Compound; Symmetry; Theory; Nanoparticle formation energy ΔE_f at a size of 5 nm, using slab models relaxed only with a machine-learned interatomic potential [eV per atom]
In2S3; Ia-3; r²SCAN+rVV10, with faces that a learned potential relaxed and DFT didn't; -0.637